crystal & symmetry & method & remark & result \\
\hline
Hf2Co12P7 & P-6 & DFT-r2SCAN & - & unit cell volume 237.9 Å³; number of formula units Z 1 \\
hexagonal BiTeCl & P6₃mc, #186 & PET-MAD-S 1.6+D3(BJ) (machine-learned potential) & - & unit cell volume 196.8 Å³; number of atoms in the cell 6 \\
demicheleite-(I) (BiSI) & - & DFT-PBEsol & - & unit cell volume (12 atoms) 358.7 Å³; volume per atom 29.89 Å³ \\
hexagonal B₄N₃P & P6̄m2, #187 & RPBE+D3 & - & unit cell volume 87.34 Å³; number of formula units Z 1 \\
Zr4NiBi2 & I4/mcm & DFT-r2SCAN & - & unit cell volume (Z = 4) 646.8 Å³ \\
monoclinic Ag₂Ba₃P₄ & C2/m, #12 & optPBE-vdW & - & unit cell volume 465.6 Å³; number of atoms in the cell 18 \\
tetragonal InPt₂U₂ & P4/mbm, #127 & MACE-MPA-0 (machine-learned potential) & not the ground state & unit cell volume 221.1 Å³; number of formula units Z 2 \\
orthorhombic Sn₅Rh₃Y₂ & Cmc2₁, #36 & DFT-r2SCAN & - & unit cell volume 840.4 Å³; number of atoms in the cell 40 \\
rhombohedral TiSc₂B₄O & R3̄m, #166 & DFT-r2SCAN & - & unit cell volume (hexagonal axes) 232.1 Å³; number of atoms in the cell 24 \\
MgZrCoIn & F-43m & DFT (LDA) & - & unit cell volume (Z = 4) 258.4 Å³; volume per atom 16.15 Å³ \\
monoclinic SnCdAg₂STe₃ & Cc, #9 & DFT-PBEsol & - & unit cell volume 967.5 Å³; number of atoms in the cell 32 \\
rhombohedral Ge₂Sc₄Se₃Te₅ & R3m, #160 & DFT (LDA) & - & unit cell volume (hexagonal axes) 1068 Å³; number of formula units Z 3 \\
tetragonal Ru₂LuGeSi & I4mm, #107 & DFT-PBEsol & - & unit cell volume 164.3 Å³; number of atoms in the cell 10 \\
orthorhombic NiCuLa₃ & Cmcm, #63 & MACE-MPA-0 (machine-learned potential) & - & unit cell volume (Z = 4) 522.9 Å³; volume per atom 26.15 Å³ \\
tetragonal SnBa₂GeO₆ & P4/mmm, #123 & rigid-ion Morse (force field) & - & unit cell volume 130.5 Å³; number of formula units Z 1 \\
orthorhombic In₆YLa₅ & Immm, #71 & DFT-PBEsol & - & unit cell volume (24 atoms) 690.7 Å³ \\
orthorhombic RuW₂Nb₂Ta & Cmmm, #65 & DFT-r2SCAN & - & unit cell volume (Z = 2) 197.2 Å³; volume per atom 16.43 Å³ \\
cubic PbAlNi & F4̄3m, #216 & HSEsol & - & unit cell volume 212.8 Å³; number of formula units Z 4 \\
monoclinic NbIn₂SbO₈ & P2, #3 & LAK & - & unit cell volume (Z = 1) 149.3 Å³; volume per atom 12.44 Å³ \\
trigonal Al₃YSc₂N₆ & P3m1, #156 & DFT-PBEsol & - & unit cell volume 122.9 Å³; number of atoms in the cell 12 \\
tetragonal SnZn₂SiAs₄ & I4̄2m, #121 & r²SCAN+rVV10 & - & unit cell volume (16 atoms) 367.4 Å³ \\
monoclinic SnZrS₄ & P2/m, #10 & MACE-MPA-0+D3(BJ) (machine-learned potential) & - & unit cell volume (6 atoms) 134.7 Å³ \\
Li4Zn4AsP3 & Cm & DFT-HSE06 & - & unit cell volume 374.5 Å³; number of formula units Z 2 \\
triclinic InHgF₄ & P1̄, #2 & DFT-r2SCAN & - & unit cell volume (12 atoms) 213.5 Å³; volume per atom 17.79 Å³ \\
Ti4Sn(PO4)6 & R-3 & DFT-r2SCAN & - & unit cell volume (hexagonal axes) 1364 Å³; number of formula units Z 3 \\
HfTa2C2Si & P-3m1 & MACE-MPA-0 (machine-learned potential) & - & unit cell volume 81.60 Å³; number of formula units Z 1 \\
triclinic Zn₃CdO₄ & P1, #1 & DFT-PBEsol & - & unit cell volume (8 atoms) 102.9 Å³ \\
BaFeZnF6 & P312 & rMS-RPBEl & - & unit cell volume (9 atoms) 150.2 Å³; volume per atom 16.68 Å³ \\
Hf2Pd3Ag & P4mm & HSEsol & - & unit cell volume (Z = 1) 100.8 Å³ \\
RuAl5 & P-3m1 & rev-vdW-DF2 & - & unit cell volume 94.29 Å³; number of atoms in the cell 6; volume per atom 15.72 Å³ \\
monoclinic Ba₄GeSb & C2/c, #15 & DFT-r2SCAN & - & unit cell volume 1069 Å³; number of formula units Z 4 \\
cubic BeIrP & P2₁3, #198 & DFT-r2SCAN & - & unit cell volume 160.8 Å³; number of atoms in the cell 12 \\